At the DFT (r2SCAN) level, the Zr0.8Ta0.2O2.1/GaN interface (remark: a learned potential made the glass) shows a volumetric mass density of the gate dielectric of 5.717 g/cm^3 and a relative permittivity of the insulating film at optical frequencies of 4.377.